DFT results

BaIrP3Si in Cmcm, #63 by DFT-r2SCAN => total magnetic moment per formula unit 0.00 μB
Cu2OsBr6 in R-3 by r2SCAN+rVV10 => total spin moment per formula unit 0.00 μB
Cu3Po3SeTa in R3m, #160 by DFT-r2SCAN => magnetic moment 0.00 μB/formula unit
As2LaNi2 in Imm2, #44 by DFT-r2SCAN => magnetic moment 0.00 μB per formula unit
Ni3O6Pb in P-31m, #162 by r2SCAN+U => net magnetic moment 0.00 μB per formula unit
Cu2CrSnS4 in I-42m by DFT-r2SCAN (remark: the magnetic order is undecided) => total spin moment 4.0 μB/formula unit
BiTe2Th3 in P4/mmm, #123 by r2SCAN+rVV10 => net moment per formula unit 0.00 μB
huntite-type B4Fe3O12Pr by r2SCAN+U (remark: 4f moments left out) => magnetic moment 0.00 μB/formula unit
IrRu2V5 in I4/mmm, #139 by DFT-r2SCAN => total magnetic moment 1.46 μB/formula unit
C32EuN32Ni8Zn7 in I-42m, #121 by DFT-r2SCAN (remark: the magnetic order is undecided) => magnetic moment per formula unit 7.00 μB
Br2F4GeRb2 in I4/mmm, #139 by optB86b-vdW => magnetic moment per formula unit 0.00 μB
BaSrPb2O6 in Pmn21 by DFT-r2SCAN => magnetic moment 0.00 μB/formula unit
CePb2S6W in P4/mmm, #123 by DFT (LDA) (remark: doubtful) => net moment per formula unit 0.00 μB
N4Sc2W in Pnma, #62 by DFT-r2SCAN => magnetic moment 0.00 μB/formula unit
rock-salt CoO in Fm-3m, #225 by HSEsol (remark: in its own antiferromagnetic order) => magnetic moment 0.00 μB per formula unit
Ba3LuO9SnTa in P3m1, #156 by DFT-HSE06 => total magnetic moment 0.00 μB per formula unit
TbRhSb in Pnma by DFT-r2SCAN (remark: 4f moments left out) => magnetic moment 0.00 μB/formula unit
Br8Ga2Pd in C2/m, #12 by r2SCAN+rVV10 => magnetic moment per formula unit 0.00 μB
Fe6IrPdAl8 in I4/mmm by vdW-DF-C09 (remark: another spin order may be lower) => net magnetic moment 3.18 μB per formula unit
Li2S3Ti in C2/m, #12 by r2SCAN+D4 => net magnetic moment per formula unit 0.00 μB
ScMg2Rh2 in I4/mmm by DFT-r2SCAN => net magnetic moment 0.00 μB per formula unit
Br2Cl2CrRb2 in I4/mmm, #139 by DFT-r2SCAN (remark: another spin order may be lower) => net moment per formula unit 4.00 μB
β-BFe by DFT-r2SCAN => magnetic moment per formula unit 1.84 μB
Ag3Co2Cu2 in C2/m, #12 by DFT (LDA) (remark: another spin order may be lower) => total magnetic moment per formula unit 3.17 μB